1. SrPd2Zn2 in I4/mmm, no. 139: r2SCAN electric field gradient V_zz at Sr 1.35 ×10²¹ V/m², Sr-site field-gradient asymmetry parameter 0.00, magnitude of the Sr quadrupole coupling constant 9.97 MHz, highest zero-field quadrupole resonance frequency of the Sr nuclei 1.66 MHz
2. Sr2PtGa3 in P-6m2, no. 187: r2SCAN Pt 5d orbital occupancy per atom 9.2, barycentre of the filled part of the Pt 5d band referenced to the Fermi energy -3.29 eV, Ga 4s orbital occupancy per atom 1.3, barycentre of the filled part of the Ga 4s band referenced to the Fermi energy -6.53 eV, Ga 4p orbital occupancy per atom 2.5, barycentre of the filled part of the Ga 4p band referenced to the Fermi energy -2.35 eV